compound, symmetry, case, functional, volume per atom [Å³/atom]
Pt2RhTh, No. 123, without spin polarization, r2SCAN+rVV10, 18.0
Li4WO5, I4, -, HSE, 8.9
Ir2Rh, No. 12, -, HSE, 13.8
AlCuAgTe3, No. 1, -, GGA-PBEsol, 27.8